Simulation summary

Ba3In2 [P43212] / r²SCAN / states at the Fermi level per eV per atom of its element (Ba 5d) 0.72 / states at the Fermi level per eV per atom of its element (In 5s) 0.014 / states at the Fermi level per eV per atom of its element (In 5p) 0.89
NiAgIn4 [P4/mmm], at 3 GPa / PBEsol / volume 20.4 Å³/atom
LaPtSn [P-62m] / PBEsol+SOC / highest phonon energy 22 meV
BaAu2Al3 [C2/m] / r²SCAN / states at the Fermi level per eV per atom of its element (Ba 5d) 0.49 / states at the Fermi level per eV per atom of its element (Au 5d) 0.082 / states at the Fermi level per eV per atom of its element (Al 3p) 0.40
Ag2Al2Se3S [C2] / r²SCAN / shear modulus 18 GPa / Young's modulus 49 GPa
TaSe5 [Cmcm] / HSE06+D3(BJ) / formation energy -0.41 eV/atom
Ca4SnS5 [I4], at 300 K / r²SCAN / cubic forces at classical thermal displacements percent of harmonic 19 / four phonon percent of heat carrying phonons scattering 13 / tunnelling percent of conductivity 11
SrSiF6 [R-3m] / r²SCAN / bulk over shear modulus 2.24 / longitudinal sound speed 5.27 km/s / transverse sound speed 2.79 km/s / mean sound speed 3.11 km/s / Debye temperature 409 K / minimum lattice thermal conductivity 1.2 W/(m K)
Ti2RhGa3 [P63/mmc], Ge-for-Ga substitution (Ge_{Ga}) (11-fold site), 1 in 18 / BEEF-vdW / density of states within about 0.4 eV of the Fermi level 0.596 states/eV per atom
MgO, diffusion of interstitial K, 1+ charge state / RPA+ on r2SCAN's orbitals (remark: The lowest form's or the saddle's largest moves, in the smaller cell and then in HSE06, add up to over 0.8 Å, so HSE06's value is less sure; this method missed its lab check) / migration barrier (in all three dimensions) 1.41 eV
TbYCuInC [Pmmm], 3 + 3 superlattice / HSE06 / calculated band gap 0.00 eV
Sc2GeTe4 [R-3m] / rVV10 / lowest optical phonon at the zone centre (negative if imaginary) 14.68 cm⁻¹
ScRhIn5 [P4/mmm] / HSEsol / calculated band gap 0.00 eV
AgCrF6 [P-1] / r2SCAN+U+rVV10 / elastic constant (C24) 7.7 GPa / elastic constant (C25) -13.4 GPa / elastic constant (C26) -1.4 GPa / elastic constant (C34) -12.4 GPa / elastic constant (C35) 7.9 GPa / elastic constant (C36) -2.3 GPa
ThO2 (110)/Sb (0001) interface / r2SCAN+rVV10 (remark: this method failed a lab check: a work of adhesion's change between two substrates) / work of separation 0.41 J/m² / work of adhesion (at most twice the metal's surface energy) 0.41 J/m² / contact angle 69 degrees
Sr2IrAuN [P4/mmm] / r²SCAN / unscreened plasma energy of free electrons 4.98 eV / least unscreened plasma energy over polarisations 3.48 eV / lowest plasmon 8.75 eV / plasmonic quality −ε1/ε2 at 633 nm 0.14 / sunlight absorbed by an opaque piece 49 %